When ilmenite CdSnO3 (0001) (R-3, rhombohedral) (Cd termination above 3 O, from the bulk band edges) is calculated with r²SCAN, the conduction band minimum below the vacuum level is 4.61 eV.
We ran r²SCAN+rVV10 on Nb1 Te4 (P4/mcc, tetragonal) and found that its ε_1 at 633 nm is 11 and its imaginary dielectric function ε_2(633 nm) is 16.
When Co2 Hf3 Ir1 (P4/mmm, tetragonal) is calculated with r²SCAN+SOC, the magnetic polarization J (spin only) is 0.30 T.
We ran r²SCAN on Hf3 Mg1 Pd4 (P4/mmm, tetragonal) and found that its maximum ρλ over the transport axes is 9.67 ×10⁻¹⁶ Ω m².
We ran optPBE-vdW on Ge11 Si2 Sn1 (R3m, rhombohedral) (remark: doubtful: it includes the strain energy of another functional's geometry) and found that its E_form is 0.05 eV/atom.
When Bi1 Br6 Li1 Tl2 (P21/c, monoclinic) is calculated with r²SCAN+rVV10, the Li-site V_zz is 0.013 ×10²¹ V/m², the η of the EFG at Li is 0.96, the magnitude of the Li quadrupole coupling constant is 0.013 MHz, the max. NQR freq. (Li) is 0.007 MHz, the Tl-site V_zz is -3.71 ×10²¹ V/m² and the η of the EFG at Tl is 0.18.
When Bi3 Ca2 F20 K3 Sr2 (Cmmm, orthorhombic) is calculated with r²SCAN, the modulus of rigidity is 31 GPa and the E is 81 GPa.
We ran revTPSS on Ho2 S4 Sc3 Se2 (C2/m, monoclinic) and found that its crystallographic density D_x is 5.40 g/cm^3 and its density of states at the Fermi energy is 0.43 per eV per atom.
When Se substituting for P (site 2 of 2) in Ga4NP2As (Cm) (1 in 8) is calculated with r²SCAN, the substitution energy E_sub is 0.23 eV.
When Zr4Rh12P (Im-3m) is calculated with r²SCAN, the mean Bader charge on zirconium atoms is 1.78 e, the mean Bader charge on rhodium atoms is -0.62 e and the mean Bader charge on phosphorus atoms is 0.28 e.
When Ag2 Zr1 (P6/mmm, hexagonal) is calculated with r²SCAN, the ε_1 at 633 nm is -7.8 and the imaginary dielectric function ε_2(633 nm) is 35.
When Nd3 O12 Sb5 (I-43m, cubic) is calculated with r²SCAN, the specific heat at constant volume at 298 K is 0.330 J/g·K.